Computed values

According to HSE06 hybrid DFT, LiMgCuSn in F-43m has a magnetic moment per formula unit of 0.00 μB. At the r2SCAN meta-GGA level, Ag5RhPt2 in P3m1 shows a magnetic moment per formula unit of 0.28 μB. At the DFT (PBEsol) level, the aluminum tantalum nitride Al7Ta3N12 in P31m shows a magnetic moment per formula unit of 0.00 μB. At the r2SCAN+U level, KAgPuCl5 in C2/c shows a magnetic moment per formula unit of 5.00 μB. At the r2SCAN meta-GGA level, Ba2La5As3S4 in R-3m shows a magnetic moment per formula unit of 0.00 μB. At the r2SCAN+rVV10 level, the cesium cerium uranium sulfide Cs3Ce2US6 in C2/m shows a magnetic moment per formula unit of 5.00 μB. According to r2SCAN+rVV10, the rubidium manganese nitride RbMnN2 in Fd-3m has a magnetic moment per formula unit of 0.00 μB. At the HSEsol level, the lithium ruthenium niobium oxide Li24RuNb7O28 in P1 (remark: the magnetic order is undecided) shows a magnetic moment per formula unit of 1.00 μB.